Calculated properties

Li2MgSi (P-43m, #215), holes in the valence band by r²SCAN + spin-orbit coupling (remark: The undoped crystal's own electrons and holes change the coefficient by 10 μV/K or more up to 10¹⁹ per cm³ at 600 K and up to 10²⁰ at 900 K, and the second set's often at heavier doping and lower temperature too. Those values hang on the gap, and on giving electrons and holes the same relaxation time. r2SCAN usually makes a gap too narrow. HSE06 gives these bands a gap of 0.49 eV) -> Seebeck coefficient at 600 K and a carrier concentration of 1e+18 cm⁻³ 167 μV K⁻¹, Seebeck coefficient at 600 K and a carrier concentration of 1e+19 cm⁻³ 355 μV K⁻¹, Seebeck coefficient at 600 K and a carrier concentration of 1e+20 cm⁻³ 264 μV K⁻¹, Seebeck coefficient at 600 K and a carrier concentration of 1e+21 cm⁻³ 92 μV K⁻¹
RbCuI2Cl6 (P-1, #2) by r²SCAN+rVV10 -> avg. Bader charge (Rb) 0.88 e, avg. Bader charge (Cu) 1.01 e, avg. Bader charge (I) 0.45 e, avg. Bader charge (Cl) -0.46 e
Mg2MnF6 (P4_2/mnm, #136) by r²SCAN (remark: the magnetic order is undecided) -> site magnetic moment (max.) 4.23 μ_B, saturation magnetization 0.56 T, E(lowest non-FM order) − E(FM) 0.0 meV per magnetic atom
LaCoIr2Al4 (R-3m) by r²SCAN -> density of states at the Fermi level 0.36 per eV per atom